Crystal & Symmetry & Method & Unit cell volume (Z = 2) [Å³] \\
\hline
CuC3NH4I & P-1, triclinic & r²SCAN+rVV10 & 246.2 \\